HSE06 gives a chlorine interstitial in La$_{40}$O$_{60}$ glass (remark: this method failed its lab check; a learned potential made the glass) a standard deviation of the thermodynamic transition level ε(0/-1) with respect to the VBM, over sites of 0.13 eV.
HSE06 gives Se on Si's site in amorphous Hf2Si2O5N2 (remark: this method failed its lab check in oxides; a learned potential made the glass) a standard deviation of the thermodynamic transition level ε(0/-1) with respect to the VBM, over sites of 0.58 eV.
HSE06 predicts that carbon replacing hafnium in Hf$_{33.33}$O$_{66.67}$ glass (remark: this method failed its lab check; a learned potential made the glass; the carrier often lies away from the defect) has a standard deviation of the thermodynamic transition level ε(+1/0) with respect to the VBM, over sites of 0.15 eV.
HSE06 predicts that tungsten replacing zirconium in Zr$_{33.33}$O$_{66.67}$ glass (remark: this method failed its lab check; a learned potential made the glass) has a standard deviation of the thermodynamic transition level ε(+2/+1) with respect to the VBM, over sites of 0.13 eV, a standard deviation of the thermodynamic transition level ε(+1/0) with respect to the VBM, over sites of 0.17 eV and a standard deviation of the thermodynamic transition level ε(0/-1) with respect to the VBM, over sites of 0.12 eV.
HSE06 gives arsenic replacing silicon in Si$_{36.36}$N$_{18.18}$O$_{45.45}$ glass (remark: this method failed its lab check in oxides; a learned potential made the glass; HSE06 spreads holes too much in silica) a standard deviation of the thermodynamic transition level ε(+1/0) with respect to the VBM, over sites of 0.52 eV, a standard deviation of the thermodynamic transition level ε(0/-1) with respect to the VBM, over sites of 0.53 eV and a standard deviation of the thermodynamic transition level ε(+1/-1) with respect to the VBM, over sites of 0.49 eV.
HSE06 gives carbon replacing oxygen in Sc$_{40}$O$_{60}$ glass (remark: this method failed its lab check; a learned potential made the glass) a standard deviation of the thermodynamic transition level ε(+1/-2) with respect to the VBM, over sites of 0.23 eV.
HSE06 gives an oxygen interstitial in W$_{25}$O$_{75}$ glass (remark: this method failed its lab check; a learned potential made the glass) a standard deviation of the thermodynamic transition level ε(+1/0) with respect to the VBM, over sites of 0.34 eV, a standard deviation of the thermodynamic transition level ε(-1/-2) with respect to the VBM, over sites of 0.35 eV, a standard deviation of the thermodynamic transition level ε(+1/-1) with respect to the VBM, over sites of 0.24 eV, a standard deviation of the thermodynamic transition level ε(0/-2) with respect to the VBM, over sites of 0.30 eV and a standard deviation of the thermodynamic transition level ε(+1/-2) with respect to the VBM, over sites of 0.24 eV.
HSE06 predicts that tin replacing aluminum in Zr$_{18.18}$Al$_{18.18}$O$_{63.64}$ glass (remark: this method failed its lab check; a learned potential made the glass) has a standard deviation of the thermodynamic transition level ε(+1/0) with respect to the VBM, over sites of 0.70 eV, a standard deviation of the thermodynamic transition level ε(0/-1) with respect to the VBM, over sites of 0.29 eV and a standard deviation of the thermodynamic transition level ε(+1/-1) with respect to the VBM, over sites of 0.49 eV.
HSE06 predicts that a nitrogen interstitial in In$_{40}$O$_{60}$ glass (remark: this method failed its lab check; a learned potential made the glass; often metastable) has a standard deviation of the thermodynamic transition level ε(+1/0) with respect to the VBM, over sites of 0.20 eV, a standard deviation of the thermodynamic transition level ε(0/-1) with respect to the VBM, over sites of 0.15 eV, a standard deviation of the thermodynamic transition level ε(-1/-2) with respect to the VBM, over sites of 0.36 eV, a standard deviation of the thermodynamic transition level ε(-2/-3) with respect to the VBM, over sites of 0.44 eV, a standard deviation of the thermodynamic transition level ε(+1/-1) with respect to the VBM, over sites of 0.14 eV and a standard deviation of the thermodynamic transition level ε(0/-2) with respect to the VBM, over sites of 0.22 eV.
HSE06 gives interstitial Cl in amorphous HfAl2O5 (remark: this method failed its lab check; a learned potential made the glass) a standard deviation of the thermodynamic transition level ε(+1/0) with respect to the VBM, over sites of 0.37 eV, a standard deviation of the thermodynamic transition level ε(0/-1) with respect to the VBM, over sites of 0.46 eV and a standard deviation of the thermodynamic transition level ε(+1/-1) with respect to the VBM, over sites of 0.29 eV.
HSE06 predicts that Os on Al's site in amorphous Al2O3 (remark: this method failed its lab check; a learned potential made the glass) has a standard deviation of the thermodynamic transition level ε(+3/+2) with respect to the VBM, over sites of 0.41 eV, a standard deviation of the thermodynamic transition level ε(+2/+1) with respect to the VBM, over sites of 0.23 eV, a standard deviation of the thermodynamic transition level ε(+1/0) with respect to the VBM, over sites of 0.20 eV and a standard deviation of the thermodynamic transition level ε(0/-1) with respect to the VBM, over sites of 0.28 eV.
HSE06 predicts that Cu on Ta's site in amorphous Ta2O5 (remark: this method failed its lab check; a learned potential made the glass; the carrier often lies away from the defect) has a standard deviation of the thermodynamic transition level ε(0/-1) with respect to the VBM, over sites of 0.45 eV, a standard deviation of the thermodynamic transition level ε(0/-2) with respect to the VBM, over sites of 0.19 eV and a standard deviation of the thermodynamic transition level ε(0/-3) with respect to the VBM, over sites of 0.21 eV.
HSE06 predicts that tantalum replacing tellurium in Te$_{33.33}$O$_{66.67}$ glass (remark: this method failed its lab check; a learned potential made the glass; the carrier often lies away from the defect) has a standard deviation of the thermodynamic transition level ε(+1/0) with respect to the VBM, over sites of 0.21 eV, a standard deviation of the thermodynamic transition level ε(0/-1) with respect to the VBM, over sites of 0.19 eV and a standard deviation of the thermodynamic transition level ε(+1/-1) with respect to the VBM, over sites of 0.15 eV.
HSE06 gives Sb on Si's site in amorphous SiO2 (remark: this method failed its lab check; a learned potential made the glass; HSE06 spreads holes too much in silica) a standard deviation of the thermodynamic transition level ε(+1/0) with respect to the VBM, over sites of 0.43 eV, a standard deviation of the thermodynamic transition level ε(0/-1) with respect to the VBM, over sites of 0.59 eV and a standard deviation of the thermodynamic transition level ε(+1/-1) with respect to the VBM, over sites of 0.46 eV.